Computed values

1. a-Ge₄₃Te₁₇Se₄₀ (at.%): r2SCAN+rVV10 (remark: a learned potential made the glass) mass density (ρ) 4.82 g/cm³
2. ScCuSrF₆ (P6̄2m): DFT (r2SCAN) calculated density 4.55 g/cm³, formation energy with respect to competing phases 175 meV per atom, cohesion energy 5.12 eV atom⁻¹
3. amorphous As36Se64: r2SCAN+rVV10 (remark: a learned potential made the glass) mass density (ρ) 4.37 g/cm³
4. a-Bi₂O₃–PbO (49.3 mol% Bi₂O₃, 50.7 mol% PbO): r2SCAN+rVV10 (remark: a learned potential made the glass) mass density (ρ) 8.142 g/cm³, Young's modulus (Y) 30.2 GPa, ⟨CN_cation⟩ 4.43, average bond length 2.270 angstrom, E_form -1.23 eV atom⁻¹
5. GeSi₄C₅ (Imm2): DFT (r2SCAN) calculated density 3.83 g/cm³, formation energy with respect to competing phases 78 meV per atom, cohesion energy 6.22 eV atom⁻¹
6. Ta₂Sc₅B₁₂ (C2/m): DFT (r2SCAN) calculated density 6.05 g/cm³, formation energy with respect to competing phases 10 meV per atom, cohesion energy 6.70 eV atom⁻¹, N(EF) 0.24 per eV per atom
7. a-Al₂O₃–MgO (34.2 mol% Al₂O₃, 65.8 mol% MgO): r2SCAN+rVV10 (remark: a learned potential made the glass) mass density (ρ) 2.99 g/cm³
8. GaFe₃GeTe₃ (R3m): DFT (r2SCAN) calculated density 6.23 g/cm³, formation energy with respect to competing phases 32 meV per atom, cohesion energy 3.60 eV atom⁻¹, N(EF) 0.33 per eV per atom
9. MoTaGaO₇ (P2₁/c), spin-paired calculation: r2SCAN+rVV10 calculated density 6.87 g/cm³, cohesion energy 6.18 eV atom⁻¹
10. Hf2Mo3Pt (R-3m): DFT (r2SCAN) calculated density 13.20 g/cm³, average nearest-neighbor distance ⟨dNN⟩ 2.758 angstrom, cell parameter a 5.161 angstrom, unit-cell edge length c 13.75 angstrom, mean bond length between the Mo site and its 6 nearest neighbours 2.631 angstrom
11. BiOF (Pbcm): DFT (r2SCAN) calculated density 9.15 g/cm³, formation energy with respect to competing phases -26 meV per atom, cohesion energy 3.92 eV atom⁻¹; vs measured: BiOF (E0_1 type, P4/nmm): density = 9.1 g/cm³
12. HgGe₂Bi₂ (P1): r2SCAN+rVV10 calculated density 8.64 g/cm³, formation energy with respect to competing phases 38 meV per atom, cohesion energy 2.75 eV atom⁻¹, N(EF) 0.06 per eV per atom